ordered Sn0.5Ge0.5Se (space group P2_1/c)
functional: r²SCAN+rVV10
volume of the unit cell (16 atoms): 407.9 Å³

ordered Sn0.5Ge0.3Si0.2 (space group Cm)
functional: PET-MAD-S 1.6 (machine-learned potential)
volume of the unit cell: 562.6 Å³
number of atoms in the cell: 20

PbTi2NbO6 (space group P4/mmm)
functional: PBE
volume of the unit cell: 119.5 Å³
number of atoms in the cell: 10
volume per atom: 11.95 Å³

In2Al3B3N8 (space group Pm)
functional: r2SCAN
volume of the unit cell: 155.1 Å³
number of atoms in the cell: 16

YVIr2Sb2 (space group Pmn2_1)
functional: HSE06
volume of the unit cell (12 atoms): 245.5 Å³
volume per atom: 20.46 Å³

Si4CGe3 (space group P3m1)
functional: PBEsol
volume of the unit cell (8 atoms): 146.4 Å³

KMgZnBO3Br2 (space group R3)
functional: HSE06
volume of the unit cell (hexagonal axes): 625.7 Å³
number of atoms in the cell: 27

Ta3Ge4Si2 (space group C2)
functional: PBEsol
volume of the unit cell (Z = 2): 276.3 Å³
volume per atom: 15.35 Å³